{"compound": "CaB2C2", "space_group": "I4/mcm", "method": "r²SCAN", "shear modulus [GPa]": 103, "Young's modulus [GPa]": 248}